When a (0001)-oriented SrSn₃Te₄ surface (R-3m) is calculated with r²SCAN+rVV10, the surface energy γ is 0.4 J m⁻².

We ran r²SCAN on Sc₅NiGa₂ (Pbam) and found that its number of electrons in occupied 4p states per Ga atom is 2.8 and its band center ε_4p − E_F of occupied Ga states is -1.89 eV.

When ordered AgIn₀.₅Ga₀.₅ (R-3m) is calculated with r²SCAN, the absorption cross section per unit volume of a small sphere in water from 400 to 700 nm is 7.7 μm²/μm³ and the absorption cross section per unit volume of a small sphere in water from 700 to 1350 nm is 2.6 μm²/μm³.

We ran r²SCAN on Mo₃Re/a-HfSiO₄ (remark: a learned potential made the glass) and found that its separated-electrode WF is 3.89 eV and its unrelaxed W_ad is 1.81 J m⁻².